Calculated properties

EuReH<sub>9</sub> [No. 194] by r2SCAN shifted to the HSE06 gap => refractive index at 589 nm (E ⊥ c) 2.14, n<sub>c</sub>(589 nm) 2.30
Sr<sub>3</sub>TeO<sub>6</sub> (strontium orthotellurate) [No. 148] by r2SCAN shifted to the HSE06 gap => refractive index at 589 nm (E ⊥ c) 1.84, n<sub>c</sub>(589 nm) 1.82
PuP<sub>2</sub>S<sub>6</sub> [No. 84] by r2SCAN+rVV10 shifted to the HSE06 gap => refractive index at 589 nm (E ⊥ c) 2.09, n<sub>c</sub>(589 nm) 2.77
RbBiZn<sub>2</sub>Br<sub>8</sub> [No. 148] by r2SCAN shifted to the HSE06 gap with spin–orbit coupling => refractive index at 589 nm (E ⊥ c) 2.20, n<sub>c</sub>(589 nm) 2.22
monazite-type BiPO4 [P21/c] by r2SCAN shifted to the HSE06 gap with spin–orbit coupling => refractive index at 589 nm nearly normal to the ab plane 2.08, refractive index n<sub>b</sub> at 589 nm 2.09, refractive index at 589 nm in a direction 5° from the a axis 2.13
Li3Pu2Cl8 [P-1] by r2SCAN shifted to the HSE06 gap => refractive index at 589 nm in a direction 34° from the b axis 1.73, refractive index n for 589 nm light polarised at 40° to the c axis 1.94, refractive index at 589 nm in a direction 36° from the a axis 1.94
SrZrBr<sub>6</sub> [No. 12] by r2SCAN+rVV10 shifted to the HSE06 gap => refractive index n<sub>b</sub> at 589 nm 2.01, refractive index n for 589 nm light polarised at 37° to the c axis 2.02, refractive index at 589 nm in a direction 21° from the a axis 2.05
AgAuBr2F3 [P-1] by r2SCAN shifted to the HSE06 gap => index of refraction along a at a wavelength of 589 nm 1.19, refractive index n for 589 nm light polarised at 38° to the c axis 2.36, refractive index at 589 nm in a direction 35° from the b axis 3.42
Ba2CaOsN4 [Pmmn] by r2SCAN shifted to the HSE06 gap => index of refraction along a at a wavelength of 589 nm 1.54, refractive index n<sub>b</sub> at 589 nm 2.42, n<sub>c</sub>(589 nm) 3.15
Na2CdUSe4 [P2/m] by r2SCAN+rVV10 shifted to the HSE06 gap => refractive index at 589 nm nearly normal to the ab plane 2.33, refractive index at 589 nm in a direction 8° from the a axis 2.55, refractive index n<sub>b</sub> at 589 nm 2.64
RbNa<sub>2</sub>AgBr<sub>4</sub> [No. 63] by r2SCAN+rVV10 shifted to the HSE06 gap => index of refraction along a at a wavelength of 589 nm 1.79, refractive index n<sub>b</sub> at 589 nm 1.78, n<sub>c</sub>(589 nm) 1.77
Cs<sub>2</sub>Sb [No. 62] by r2SCAN+rVV10 shifted to the HSE06 gap => index of refraction along a at a wavelength of 589 nm 3.22, refractive index n<sub>b</sub> at 589 nm 2.89, n<sub>c</sub>(589 nm) 2.93
BaAu2Se2 [I41/amd] by r2SCAN+rVV10 shifted to the HSE06 gap => refractive index at 589 nm (E ⊥ c) 2.67, n<sub>c</sub>(589 nm) 2.88
GdY3S6 [P21/m] by r2SCAN shifted to the HSE06 gap => refractive index at 589 nm in a direction 5° from the a axis 2.64, refractive index n<sub>b</sub> at 589 nm 2.67, refractive index at 589 nm nearly normal to the ab plane 2.68
TmSc<sub>3</sub>(BO<sub>3</sub>)<sub>4</sub> [No. 2] by r2SCAN shifted to the HSE06 gap => refractive index at 589 nm in a direction 30° from the b axis 1.78, refractive index at 589 nm in a direction 7° from the a axis 1.84, refractive index n for 589 nm light polarised at 45° to the c axis 1.84
GdTbZn2As2O2 [P4mm] by r2SCAN shifted to the HSE06 gap => refractive index at 589 nm (E ⊥ c) 3.51, n<sub>c</sub>(589 nm) 3.18
C16H12CdN6S4 [P21/c] by r2SCAN+rVV10 shifted to the HSE06 gap => refractive index n for 589 nm light polarised at 40° to the c axis 1.96, refractive index n<sub>b</sub> at 589 nm 1.97, refractive index at 589 nm in a direction 48° from the a axis 2.38
DyAgSe2 [I41md] by r2SCAN shifted to the HSE06 gap => refractive index at 589 nm (E ⊥ c) 3.09, n<sub>c</sub>(589 nm) 2.93
Cs5H3At2 [C2/m] by r2SCAN+rVV10 shifted to the HSE06 gap => n<sub>c</sub>(589 nm) 1.78, refractive index n<sub>b</sub> at 589 nm 1.78, RI (589 nm, ⊥ bc plane) 1.79
KNdTe<sub>4</sub> [No. 125] by r2SCAN+rVV10 shifted to the HSE06 gap => refractive index at 589 nm (E ⊥ c) 4.67, n<sub>c</sub>(589 nm) 2.67
C<sub>18</sub>H<sub>15</sub>NO<sub>6</sub> [No. 2] by r2SCAN+rVV10 shifted to the HSE06 gap => refractive index at 589 nm in a direction 33° from the b axis 1.58, refractive index at 589 nm in a direction 39° from the a axis 1.83, refractive index at 589 nm in a direction 52° from the a axis 1.85
trolleite (Al<sub>4</sub>(PO<sub>4</sub>)<sub>3</sub>(OH)<sub>3</sub>) by r2SCAN shifted to the HSE06 gap => refractive index n for 589 nm light polarised at 17° to the c axis 1.60, refractive index at 589 nm in a direction 29° from the a axis 1.61, refractive index n<sub>b</sub> at 589 nm 1.62; vs measured: refractive index 1.643 (trolleite, at 589 nm, greatest principal value)
C3H5N2NaO4S [P21/c] by r2SCAN+rVV10 shifted to the HSE06 gap => refractive index n<sub>b</sub> at 589 nm 1.60, index of refraction at 589 nm for light polarized perpendicular to the ab-plane 1.65, index of refraction along a at a wavelength of 589 nm 1.73
CsNa2Pb2Br7 [I4/mmm] by r2SCAN+rVV10 shifted to the HSE06 gap => refractive index at 589 nm (E ⊥ c) 2.26, n<sub>c</sub>(589 nm) 2.11
K<sub>2</sub>MgMo<sub>2</sub>O<sub>8</sub>·2H<sub>2</sub>O [No. 2] by r2SCAN shifted to the HSE06 gap => refractive index at 589 nm in a direction 4° from the a axis 1.78, refractive index n for 589 nm light polarised at 35° to the c axis 1.79, refractive index at 589 nm in a direction 24° from the b axis 1.82
C<sub>12</sub>H<sub>8</sub>BrFO [No. 9] by r2SCAN+rVV10 shifted to the HSE06 gap => refractive index n for 589 nm light polarised at 38° to the c axis 1.72, refractive index n<sub>b</sub> at 589 nm 1.86, refractive index at 589 nm in a direction 34° from the a axis 1.95
Li<sub>3</sub>Tl<sub>3</sub>CdBr<sub>8</sub> [No. 166] by r2SCAN+rVV10 shifted to the HSE06 gap => refractive index at 589 nm (E ⊥ c) 2.07, n<sub>c</sub>(589 nm) 2.19
InS [I4/mmm] by r2SCAN shifted to the HSE06 gap => refractive index at 589 nm (E ⊥ c) 3.79, n<sub>c</sub>(589 nm) 4.20
BiSCl (bismuth sulfochloride) [No. 62] by r2SCAN+rVV10 shifted to the HSE06 gap => index of refraction along a at a wavelength of 589 nm 2.95, refractive index n<sub>b</sub> at 589 nm 2.89, n<sub>c</sub>(589 nm) 2.80
ScHfV<sub>2</sub>O<sub>6</sub> [No. 1] by r2SCAN+U shifted to the HSE06 gap => refractive index n for 589 nm light polarised at 42° to the c axis 1.96, refractive index at 589 nm in a direction 43° from the a axis 2.00, refractive index at 589 nm normal to the ac plane 2.14
PbBiNpO6 [P42nm] by r2SCAN shifted to the HSE06 gap => refractive index at 589 nm (E ⊥ c) 2.35, n<sub>c</sub>(589 nm) 2.44
double perovskite Sr<sub>2</sub>NiUO<sub>6</sub> by r2SCAN+U shifted to the HSE06 gap => refractive index n for 589 nm light polarised at 11° to the c axis 2.11, refractive index n<sub>b</sub> at 589 nm 2.11, refractive index at 589 nm in a direction 24° from the a axis 2.13